Calculated properties

1. ZrRu2Si2 (space group I4/mmm): r2SCAN unit cell volume 155.2 Å³, number of formula units Z 2, volume per atom 15.52 Å³